| Crystal | Symmetry | Functional | Electric field gradient Vzz at Rb [×10²¹ V/m²] | (Vxx − Vyy)/Vzz at the Rb site | Magnitude of CQ(Rb) [MHz] | Highest ν_NQR(Rb) [MHz] | Electric field gradient Vzz at Na [×10²¹ V/m²] | (Vxx − Vyy)/Vzz at the Na site |
|---|---|---|---|---|---|---|---|---|
| RbNaLi6Si2O8 | C2/m | r2SCAN | 2.42 | 0.45 | 7.80 | 4.03 | -0.23 | 0.14 |